Simulation summary

Calculations on triclinic K2CuCr2O8·2H2O in P-1 with r²SCAN+U yield an energy above hull (E_hull) of 0.0 meV atom⁻¹ and a mass per unit volume of 2.95 g/cm^3.

With r²SCAN+rVV10, we obtain for orthorhombic HfBeRb2Se4 in Fddd an energy above hull (E_hull) of 64 meV atom⁻¹, a crystal binding energy relative to isolated atoms of 4.23 eV/atom, a mass per unit volume of 4.49 g/cm^3 and a heat of formation with spin-orbit effects included of -1.348 eV/atom.

With r²SCAN+U, we obtain for Li4CoMn3O8 in C2/m an energy above hull (E_hull) of 40 meV atom⁻¹ and a mass per unit volume of 4.38 g/cm^3.

Calculations on monoclinic BiAgNaCl5 in C2/c with r²SCAN+rVV10 yield an energy above hull (E_hull) of 54 meV atom⁻¹, a crystal binding energy relative to isolated atoms of 2.94 eV/atom, a mass per unit volume of 3.91 g/cm^3 and a heat of formation with spin-orbit effects included of -1.212 eV/atom.

With r²SCAN+U+rVV10, we obtain for triclinic Sn2CrInCl8 in P-1 an energy above hull (E_hull) of 49 meV atom⁻¹, a mass per unit volume of 3.62 g/cm^3 and a heat of formation with spin-orbit effects included of -1.169 eV/atom.

Calculations on monoclinic ThK2Ge2O6 in C2/m with r2SCAN meta-GGA yield an energy above hull (E_hull) of 32 meV atom⁻¹, a crystal binding energy relative to isolated atoms of 5.38 eV/atom, a mass per unit volume of 4.88 g/cm^3 and a heat of formation with spin-orbit effects included of -2.433 eV/atom.

Calculations on C7H13NO4 in Pc with r²SCAN+rVV10 yield an energy above hull (E_hull) of 185 meV atom⁻¹, a crystal binding energy relative to isolated atoms of 4.44 eV/atom and a mass per unit volume of 1.49 g/cm^3.

Calculations on monoclinic ZnRbPS4 in P2_1/m with r²SCAN+rVV10 yield an energy above hull (E_hull) of 64 meV atom⁻¹, a crystal binding energy relative to isolated atoms of 3.42 eV/atom and a mass per unit volume of 2.93 g/cm^3.

Calculations on monoclinic ErPrS3 in P2_1/m with r2SCAN meta-GGA (remark: 4f levels left out) yield an energy above hull (E_hull) of 0.0 meV atom⁻¹ and a mass per unit volume of 5.80 g/cm^3.

Calculations on cubic SnAmRa2O6 in Fm-3m with r2SCAN meta-GGA yield an energy above hull (E_hull) of 0.0 meV atom⁻¹, a crystal binding energy relative to isolated atoms of 5.27 eV/atom, a mass per unit volume of 9.47 g/cm^3 and a heat of formation with spin-orbit effects included of -2.751 eV/atom.

Calculations on tetragonal Mg3Rb4H10 in I4/mmm with r2SCAN meta-GGA yield an energy above hull (E_hull) of 6 meV atom⁻¹, a crystal binding energy relative to isolated atoms of 2.18 eV/atom and a mass per unit volume of 2.73 g/cm^3.

With r²SCAN+rVV10, we obtain for monoclinic C6H11N9O10 in P2_1 an energy above hull (E_hull) of 580 meV atom⁻¹, a crystal binding energy relative to isolated atoms of 4.21 eV/atom and a mass per unit volume of 1.83 g/cm^3.

Calculations on ZnCr2GeO6 in R3 with r²SCAN+U yield an energy above hull (E_hull) of 66 meV atom⁻¹ and a mass per unit volume of 5.72 g/cm^3.

With r²SCAN+rVV10, we obtain for monoclinic AuAgCl6 in C2/m an energy above hull (E_hull) of 54 meV atom⁻¹, a crystal binding energy relative to isolated atoms of 2.29 eV/atom, a mass per unit volume of 4.01 g/cm^3 and a heat of formation with spin-orbit effects included of -0.435 eV/atom.

Calculations on trigonal AgYP2S6 in P-31c with r²SCAN+rVV10 yield an energy above hull (E_hull) of 3 meV atom⁻¹, a crystal binding energy relative to isolated atoms of 4.14 eV/atom and a mass per unit volume of 3.34 g/cm^3.

Calculations on Sr3InAlO6 in R-3c with r2SCAN meta-GGA yield an energy above hull (E_hull) of 9 meV atom⁻¹, a crystal binding energy relative to isolated atoms of 5.44 eV/atom and a mass per unit volume of 5.59 g/cm^3.

With r2SCAN meta-GGA, we obtain for trigonal Tc2AcO8I in P-3m1 an energy above hull (E_hull) of 0.0 meV atom⁻¹, a crystal binding energy relative to isolated atoms of 5.26 eV/atom, a mass per unit volume of 3.91 g/cm^3 and a heat of formation with spin-orbit effects included of -1.921 eV/atom.

With r²SCAN+U, we obtain for RaCeBr4 in C2/c an energy above hull (E_hull) of 0.0 meV atom⁻¹ and a mass per unit volume of 5.29 g/cm^3.

Calculations on K3SbCl7 in Cm with r²SCAN+rVV10 yield an energy above hull (E_hull) of 82 meV atom⁻¹, a crystal binding energy relative to isolated atoms of 3.00 eV/atom, a mass per unit volume of 2.46 g/cm^3 and a heat of formation with spin-orbit effects included of -1.657 eV/atom.

Calculations on monoclinic KRbSiSeS2 in C2/m with r²SCAN+rVV10 yield an energy above hull (E_hull) of 0.0 meV atom⁻¹, a crystal binding energy relative to isolated atoms of 3.83 eV/atom and a mass per unit volume of 2.84 g/cm^3.

Calculations on rhombohedral SnNa2GeBr6 in R3 with r²SCAN+rVV10 yield an energy above hull (E_hull) of 30 meV atom⁻¹, a crystal binding energy relative to isolated atoms of 2.98 eV/atom, a mass per unit volume of 3.72 g/cm^3 and a heat of formation with spin-orbit effects included of -1.103 eV/atom.

Calculations on C14H8Br2 in P21 with r²SCAN+rVV10 yield an energy above hull (E_hull) of 154 meV atom⁻¹, a crystal binding energy relative to isolated atoms of 5.37 eV/atom and a mass per unit volume of 2.08 g/cm^3.

With r²SCAN+rVV10, we obtain for monoclinic ordered In0.5Al0.5Se in Cm an energy above hull (E_hull) of 66 meV atom⁻¹, a crystal binding energy relative to isolated atoms of 3.72 eV/atom and a mass per unit volume of 4.70 g/cm^3.

With r²SCAN+rVV10, we obtain for hexagonal ordered Cs2.5Na0.5Bi in P6_3/mmc an energy above hull (E_hull) of 48 meV atom⁻¹, a crystal binding energy relative to isolated atoms of 1.75 eV/atom, a mass per unit volume of 4.16 g/cm^3 and a heat of formation with spin-orbit effects included of -0.489 eV/atom.

With r²SCAN+rVV10, we obtain for C16H17NO4S2 in P-1 an energy above hull (E_hull) of 218 meV atom⁻¹, a crystal binding energy relative to isolated atoms of 4.83 eV/atom and a mass per unit volume of 1.57 g/cm^3.

Calculations on triclinic V4O3F9 in P1 with r²SCAN+U yield an energy above hull (E_hull) of 18 meV atom⁻¹ and a mass per unit volume of 3.50 g/cm^3.

Calculations on orthorhombic IrLaO3 in Pnma with r2SCAN meta-GGA yield an energy above hull (E_hull) of 75 meV atom⁻¹, a crystal binding energy relative to isolated atoms of 6.15 eV/atom, a mass per unit volume of 9.89 g/cm^3 and a heat of formation with spin-orbit effects included of -2.243 eV/atom.

With r2SCAN meta-GGA, we obtain for BaB4O6F2 in Cc an energy above hull (E_hull) of 27 meV atom⁻¹, a crystal binding energy relative to isolated atoms of 6.44 eV/atom and a mass per unit volume of 2.71 g/cm^3.

With r²SCAN+rVV10, we obtain for cubic Cs2NaCmI6 in Fm-3m an energy above hull (E_hull) of 14 meV atom⁻¹, a crystal binding energy relative to isolated atoms of 3.20 eV/atom, a mass per unit volume of 4.74 g/cm^3, a total magnetization of 7 μB per formula unit and a heat of formation with spin-orbit effects included of -1.621 eV/atom.

With r2SCAN meta-GGA, we obtain for orthorhombic CuLuB5O10 in Ibam an energy above hull (E_hull) of 21 meV atom⁻¹, a crystal binding energy relative to isolated atoms of 6.56 eV/atom and a mass per unit volume of 4.56 g/cm^3.

Experimentally, IrBr3 (C2/m) has a cohesive energy of 3.06 eV per atom (heats of formation) and a formation enthalpy of -177.8 kJ/mol (298.15 K). Experimentally, IrBr3 (monoclinic, C2/m) has a density of 6.82 g/cm³ (298 K). Calculations on trigonal IrBr3 (iridium(III) bromide) in P-31m with r²SCAN+rVV10 yield an energy above hull (E_hull) of 10 meV atom⁻¹, a crystal binding energy relative to isolated atoms of 3.39 eV/atom, a mass per unit volume of 6.73 g/cm^3 and a heat of formation with spin-orbit effects included of -0.376 eV/atom.

With r²SCAN+rVV10, we obtain for triclinic PdC10N2H8Br2Cl2 in P-1 an energy above hull (E_hull) of 292 meV atom⁻¹, a crystal binding energy relative to isolated atoms of 4.71 eV/atom and a mass per unit volume of 2.41 g/cm^3.